Within DFT-r2SCAN, Al₄Co₅Nb (space group P4/mmm, tetragonal) is found to have a density of states at the Fermi level of 0.34 per eV per atom.
Within DFT-r2SCAN, URh3B (space group Pm-3m) is found to have a density of states at the Fermi level of 0.77 per eV per atom.
Within DFT-r2SCAN, AlNi₃CaB (space group P6/mmm, hexagonal) is found to have a density of states at the Fermi level of 0.41 per eV per atom.
IrCuGa (space group P-6m2) was studied in DFT-r2SCAN, where its density of states at the Fermi level equals 0.31 per eV per atom.
Within DFT-r2SCAN, InPt₇Sb₂ (space group I4/mmm, tetragonal) is found to have a density of states at the Fermi level of 0.29 per eV per atom.
Ru₃Mn₈W (space group P3m1, trigonal) was studied in DFT-r2SCAN, where its density of states at the Fermi level equals 0.79 per eV per atom.
Within DFT-r2SCAN, Sn₄Y₅ (space group Pnma, orthorhombic) is found to have a density of states at the Fermi level of 0.47 per eV per atom.
Mg2Sn9O13 (space group C2/m) was studied in DFT-r2SCAN, where its density of states at the Fermi level equals 0.044 per eV per atom.